PBEsol predicts that EuB6 (space group Pm-3m) has a volume of the unit cell of 70.27 Å³, a number of atoms in the cell of 7 and a volume per atom of 10.04 Å³.
r2SCAN gives Ni3Pb2Si (space group P63/mmc) a volume of the unit cell (Z = 2) of 210.7 Å³.